Simulation summary

r²SCAN+U run on Ni2FeF7 [P-1] finished: calculated density = 4.48 g/cm³, E_hull (compound itself excluded from the hull) = 27 meV per atom
HSE06+D3 run on Be2 I1 Sb1 [I-42d] finished: magnetization M = 0.0 μB/atom